Simulation summary

MgAg2SrF6 (P2_1/c), CB electrons; HSE06 + spin-orbit coupling; highest power factor over relaxation time (300 K) 3.0 ×10¹⁰ W/(m K² s); highest power factor over relaxation time (600 K) 8.4 ×10¹⁰ W/(m K² s); highest power factor over relaxation time (900 K) 15 ×10¹⁰ W/(m K² s)
Cu3KTe2 (C2/m), CB electrons; r2SCAN + spin-orbit coupling (remark: The undoped crystal's own electrons and holes change the coefficient by 10 μV/K or more up to 10¹⁸ per cm³ at 900 K, and the second set's often at heavier doping and lower temperature too. Those values hang on the gap, and on giving electrons and holes the same relaxation time. r2SCAN usually makes a gap too narrow. HSE06 gives these bands a gap of 1.28 eV); highest power factor over relaxation time (with a coefficient of at least 100 microvolt per K, 300 K) 11 ×10¹⁰ W/(m K² s)
YMoB4 (Pbam), holes; r2SCAN + spin-orbit coupling (remark: The undoped crystal's own electrons and holes change the coefficient by 10 μV/K or more up to 10¹⁸ per cm³ at 300 K, up to 10¹⁹ at 600 K and up to 10²⁰ at 900 K, and the second set's often at heavier doping and lower temperature too. Those values, of which some even have their sign reversed, hang on the gap, and on giving electrons and holes the same relaxation time. r2SCAN usually makes a gap too narrow. HSE06 gives these bands a gap of 0.54 eV); highest power factor over relaxation time (300 K) 16 ×10¹⁰ W/(m K² s); highest power factor over relaxation time (600 K) 29 ×10¹⁰ W/(m K² s); highest power factor over relaxation time (900 K) 40 ×10¹⁰ W/(m K² s)
ordered Hg0.25Cd0.75O (Pmn2_1), hole carriers; r2SCAN + spin-orbit coupling (remark: The undoped crystal's own electrons and holes change the coefficient by 10 μV/K or more up to 10²⁰ per cm³ at 300 K, up to 10²⁰ at 600 K and up to 10²¹ at 900 K, and the second set's often at heavier doping and lower temperature too. Those values, of which some even have their sign reversed, hang on the gap, and on giving electrons and holes the same relaxation time. r2SCAN usually makes a gap too narrow. HSE06 gives these bands a gap of 0.56 eV); highest power factor over relaxation time (with a coefficient of at least 100 microvolt per K, 300 K) 9.2 ×10¹⁰ W/(m K² s)
ordered CdTe0.25Se0.75 (Pmm2), hole carriers; HSE06 + spin-orbit coupling; highest power factor over relaxation time (300 K) 6.2 ×10¹⁰ W/(m K² s); highest power factor over relaxation time (600 K) 15 ×10¹⁰ W/(m K² s); highest power factor over relaxation time (900 K) 24 ×10¹⁰ W/(m K² s)
ordered Ga1.5Al0.5O3 (R-3), hole carriers; r2SCAN + spin-orbit coupling; highest power factor over relaxation time (300 K) 24 ×10¹⁰ W/(m K² s)
PrP5 (P2_1/m), hole carriers; r2SCAN + spin-orbit coupling (remark: The undoped crystal's own electrons and holes change the coefficient by 10 μV/K or more up to 10¹⁸ per cm³ at 300 K, up to 10²⁰ at 600 K and up to 10²⁰ at 900 K, and the second set's often at heavier doping and lower temperature too. Those values, of which some even have their sign reversed, hang on the gap, and on giving electrons and holes the same relaxation time. r2SCAN usually makes a gap too narrow. In the DFT code and without spin-orbit coupling, HSE06 gives these bands a gap of 0.53 eV); highest power factor over relaxation time (with a coefficient of at least 100 microvolt per K, 300 K) 4.8 ×10¹⁰ W/(m K² s)
SnCs2As2 (Ibam), hole carriers; HSE06 + spin-orbit coupling; highest power factor over relaxation time (300 K) 5.4 ×10¹⁰ W/(m K² s); highest power factor over relaxation time (600 K) 12 ×10¹⁰ W/(m K² s); highest power factor over relaxation time (900 K) 17 ×10¹⁰ W/(m K² s)